DFT results

[r2SCAN+rVV10] Cu3Se2S (Imm2) (remark: with most of the surface rearranged): elongation of the crystal's equilibrium form = 1.05, flatness of the equilibrium crystal shape = 1.01, area fraction of the dominant facet family in the Wulff shape = 21 %, mean specific surface energy of the Wulff polyhedron = 0.617 J/m^2, formation energy of a 5 nm nanoparticle = -0.117 eV per atom, Wadell sphericity of the Wulff polyhedron = 0.96
[r2SCAN+rVV10] Ga3Zn4La (P4/mmm): elongation of the crystal's equilibrium form = 1, flatness of the equilibrium crystal shape = 1.06, area fraction of the dominant facet family in the Wulff shape = 41 %, mean specific surface energy of the Wulff polyhedron = 1.27 J/m^2, formation energy of a 5 nm nanoparticle = -0.191 eV per atom, Wadell sphericity of the Wulff polyhedron = 0.96